{"formula": "C14H6N2O4", "sg": "P-1", "xc": "r2SCAN+rVV10", "nearest-neighbour bond length d(H–N) [Å]": 1.03, "nearest-neighbour bond length d(C–H) [Å]": 1.08, "nearest-neighbour bond length d(C–O) [Å]": 1.22, "shortest C–C distance [Å]": 1.38}
{"formula": "Al2Au10La", "sg": "Fmmm", "xc": "DFT-r2SCAN", "nearest-neighbour bond length d(Au–Al) [Å]": 2.67, "shortest Au–Au distance [Å]": 2.77, "nearest-neighbour bond length d(La–Au) [Å]": 3.12}
{"formula": "In3AgPd2La3", "sg": "P-62m", "xc": "DFT-r2SCAN", "nearest-neighbour bond length d(Ag–In) [Å]": 2.87, "nearest-neighbour bond length d(Pd–In) [Å]": 3.00, "nearest-neighbour bond length d(La–Pd) [Å]": 3.14}
{"formula": "CaBaRb2Br6", "sg": "P21/c", "xc": "r2SCAN+rVV10", "nearest-neighbour bond length d(Ca–Br) [Å]": 2.87, "nearest-neighbour bond length d(Ba–Br) [Å]": 3.16, "nearest-neighbour bond length d(Rb–Br) [Å]": 3.40}
{"formula": "FeSmSi", "sg": "P4/nmm", "xc": "DFT-r2SCAN", "nearest-neighbour bond length d(Fe–Si) [Å]": 2.42, "nearest-neighbour bond length d(Sm–Fe) [Å]": 2.99}
{"formula": "Rh3CoNa4O8", "sg": "R-3m", "xc": "r2SCAN+U", "nearest-neighbour bond length d(Co–O) [Å]": 1.97, "nearest-neighbour bond length d(Rh–O) [Å]": 2.05, "nearest-neighbour bond length d(Na–O) [Å]": 2.33}
{"formula": "PtTeSe4", "sg": "C2/m", "xc": "r2SCAN+rVV10", "nearest-neighbour bond length d(Pt–Se) [Å]": 2.53, "nearest-neighbour bond length d(Te–Se) [Å]": 2.79}
{"formula": "ScSeAt", "sg": "Pmmn", "xc": "r2SCAN+rVV10", "nearest-neighbour bond length d(Sc–Se) [Å]": 2.68, "nearest-neighbour bond length d(Sc–At) [Å]": 2.98}
{"formula": "Zn2Rb5FrO5", "sg": "Cm", "xc": "DFT-r2SCAN", "nearest-neighbour bond length d(Zn–O) [Å]": 1.87, "nearest-neighbour bond length d(Rb–O) [Å]": 2.69, "nearest-neighbour bond length d(Fr–O) [Å]": 3.07}
{"formula": "SnU3Rb4O12", "sg": "Im-3m", "xc": "DFT-r2SCAN", "nearest-neighbour bond length d(U–O) [Å]": 1.94, "nearest-neighbour bond length d(Sn–O) [Å]": 2.42, "nearest-neighbour bond length d(Rb–O) [Å]": 3.09}
{"formula": "Ni4CaAs2", "sg": "P42/mnm", "xc": "DFT-r2SCAN", "nearest-neighbour bond length d(Ni–As) [Å]": 2.37, "nearest-neighbour bond length d(Ca–As) [Å]": 2.87}
{"formula": "Ca2Ag3Au2", "sg": "C2/m", "xc": "DFT-r2SCAN", "shortest Au–Au distance [Å]": 2.77, "shortest Ag–Ag distance [Å]": 2.80, "nearest-neighbour bond length d(Ag–Au) [Å]": 2.82, "nearest-neighbour bond length d(Ca–Au) [Å]": 2.93}
{"formula": "Bi2BaF8", "sg": "C2/m", "xc": "DFT-r2SCAN", "nearest-neighbour bond length d(Bi–F) [Å]": 2.32, "nearest-neighbour bond length d(Ba–F) [Å]": 2.71}
{"formula": "Sc6As3Se2S", "sg": "C2/m", "xc": "DFT-r2SCAN", "nearest-neighbour bond length d(Sc–As) [Å]": 2.66, "nearest-neighbour bond length d(Sc–S) [Å]": 2.69, "nearest-neighbour bond length d(Sc–Se) [Å]": 2.77}
{"formula": "V4NiAuC2", "sg": "P-6m2", "xc": "DFT-r2SCAN", "nearest-neighbour bond length d(V–C) [Å]": 1.99, "nearest-neighbour bond length d(V–Ni) [Å]": 2.55, "nearest-neighbour bond length d(V–Au) [Å]": 2.81}
{"formula": "Ru2ZnSi", "sg": "Fm-3m", "xc": "DFT-r2SCAN", "nearest-neighbour bond length d(Ru–Si) [Å]": 2.55, "nearest-neighbour bond length d(Ru–Zn) [Å]": 2.55}
{"formula": "W2MnCl10", "sg": "C2/c", "xc": "r2SCAN+U+rVV10", "nearest-neighbour bond length d(W–Cl) [Å]": 2.27, "nearest-neighbour bond length d(Mn–Cl) [Å]": 2.46}
{"formula": "Ag2BiAsTe4", "sg": "P2/m", "xc": "r2SCAN+rVV10", "nearest-neighbour bond length d(Ag–Te) [Å]": 2.92, "nearest-neighbour bond length d(As–Te) [Å]": 2.97, "nearest-neighbour bond length d(Bi–Te) [Å]": 3.09}
{"formula": "Rh6WSb", "sg": "P4/mmm", "xc": "DFT-r2SCAN", "shortest Rh–Rh distance [Å]": 2.67, "nearest-neighbour bond length d(W–Rh) [Å]": 2.67, "nearest-neighbour bond length d(Rh–Sb) [Å]": 2.74}
{"formula": "LaPd8Al4", "sg": "I4/mmm", "xc": "DFT-r2SCAN", "nearest-neighbour bond length d(Pd–Al) [Å]": 2.59, "nearest-neighbour bond length d(La–Pd) [Å]": 2.98}
{"formula": "InRuSc", "sg": "I4mm", "xc": "DFT-r2SCAN", "nearest-neighbour bond length d(Sc–Ru) [Å]": 2.74, "nearest-neighbour bond length d(Ru–In) [Å]": 2.85}
{"formula": "Ru2CuCsO8", "sg": "R-3", "xc": "r2SCAN+U", "nearest-neighbour bond length d(Ru–O) [Å]": 1.73, "nearest-neighbour bond length d(Cu–O) [Å]": 2.05, "nearest-neighbour bond length d(Cs–O) [Å]": 3.12}
{"formula": "Ba4Mg6F19", "sg": "I23", "xc": "DFT-r2SCAN", "nearest-neighbour bond length d(Mg–F) [Å]": 1.98, "nearest-neighbour bond length d(Ba–F) [Å]": 2.73}
{"formula": "C12H9NO4", "sg": "P-1", "xc": "r2SCAN+rVV10", "nearest-neighbour bond length d(C–H) [Å]": 1.08, "nearest-neighbour bond length d(C–O) [Å]": 1.21, "shortest C–C distance [Å]": 1.33, "nearest-neighbour bond length d(C–N) [Å]": 1.41}
{"formula": "PbSrLi2O4", "sg": "I-42m", "xc": "DFT-r2SCAN", "nearest-neighbour bond length d(Li–O) [Å]": 2.03, "nearest-neighbour bond length d(Pb–O) [Å]": 2.08, "nearest-neighbour bond length d(Sr–O) [Å]": 2.50}
{"formula": "Pt3RhFe", "sg": "Cmcm", "xc": "DFT-r2SCAN", "nearest-neighbour bond length d(Fe–Pt) [Å]": 2.68, "nearest-neighbour bond length d(Rh–Pt) [Å]": 2.70, "shortest Pt–Pt distance [Å]": 2.73}
{"formula": "TiS2Cl2", "sg": "C2/m", "xc": "r2SCAN+rVV10", "shortest S–S distance [Å]": 2.02, "nearest-neighbour bond length d(Ti–Cl) [Å]": 2.41}
{"formula": "Zn5AgRh4", "sg": "P4/mmm", "xc": "DFT-r2SCAN", "nearest-neighbour bond length d(Rh–Zn) [Å]": 2.54, "nearest-neighbour bond length d(Ag–Zn) [Å]": 2.73}
{"formula": "CoPrSb3", "sg": "Pbcm", "xc": "DFT-r2SCAN", "nearest-neighbour bond length d(Co–Sb) [Å]": 2.56, "shortest Sb–Sb distance [Å]": 3.02, "nearest-neighbour bond length d(Pr–Sb) [Å]": 3.24}
{"formula": "AlZrAg2", "sg": "P4mm", "xc": "DFT-r2SCAN", "nearest-neighbour bond length d(Ag–Al) [Å]": 2.74, "shortest Ag–Ag distance [Å]": 2.91, "nearest-neighbour bond length d(Zr–Al) [Å]": 2.92}
{"formula": "layered perovskite Sr2RuO4", "sg": "I4/mmm", "xc": "DFT-r2SCAN", "nearest-neighbour bond length d(Ru–O) [Å]": 1.95, "nearest-neighbour bond length d(Sr–O) [Å]": 2.44}
{"formula": "NpCeNa2Cl8", "sg": "P-1", "xc": "r2SCAN+U", "nearest-neighbour bond length d(Np–Cl) [Å]": 2.70, "nearest-neighbour bond length d(Ce–Cl) [Å]": 2.71, "nearest-neighbour bond length d(Na–Cl) [Å]": 2.79}